Task: estimate the r2SCAN + spin-orbit coupling result for electrons in Mg2InSbN4 in Pmn21.
Answer: S at carrier concentration 1e+18 cm⁻³ and T = 900 K -418 μV/K, S at carrier concentration 1e+19 cm⁻³ and T = 900 K -228 μV/K and S at carrier concentration 1e+20 cm⁻³ and T = 900 K -83 μV/K

Task: estimate the HSE06 + spin-orbit coupling result for electrons in the conduction band of tetragonal CsKNa₂Li₁₂Si₄O₁₆ in I4/m, #87.
Answer: S at carrier concentration 1e+18 cm⁻³ and T = 900 K -556 μV/K, S at carrier concentration 1e+19 cm⁻³ and T = 900 K -359 μV/K and S at carrier concentration 1e+20 cm⁻³ and T = 900 K -174 μV/K

Q: What does r2SCAN + spin-orbit coupling give for valence-band holes in orthorhombic Sr₂YAlS₅ in Cmc2₁, #36?
A: The S at carrier concentration 1e+18 cm⁻³ and T = 900 K is 715 μV/K, the S at carrier concentration 1e+19 cm⁻³ and T = 900 K is 517 μV/K, the S at carrier concentration 1e+20 cm⁻³ and T = 900 K is 323 μV/K and the S at carrier concentration 1e+21 cm⁻³ and T = 900 K is 159 μV/K.

Task: estimate the r2SCAN + spin-orbit coupling result for electrons in the conduction band of monoclinic silver(I) sulfite (Ag₂SO₃) in P2₁/c, #14.
Answer: S at carrier concentration 1e+18 cm⁻³ and T = 900 K -760 μV/K, S at carrier concentration 1e+19 cm⁻³ and T = 900 K -562 μV/K, S at carrier concentration 1e+20 cm⁻³ and T = 900 K -363 μV/K and S at carrier concentration 1e+21 cm⁻³ and T = 900 K -164 μV/K